DFT-LDA predicts that ZnSe (Fm-3m) has a unit cell volume (8 atoms) of 142.7 Å³ and a volume per atom of 17.84 Å³. HSE06 hybrid DFT predicts that RbLi2AcBi2 (C2/m) has a unit cell volume of 403.6 Å³ and a number of formula units Z of 2. HSE06 hybrid DFT gives CsSnH (Ama2) a unit cell volume (12 atoms) of 416.1 Å³. r2SCAN+U predicts that copper(II) chromite (Pnma, No. 62) has a unit cell volume of 280.6 Å³, a number of atoms in the cell of 28 and a volume per atom of 10.02 Å³.